Q: What does r²SCAN give for LiBaGdO3 (Cmcm)?
A: The magnetic moment is 0.00 μB/atom.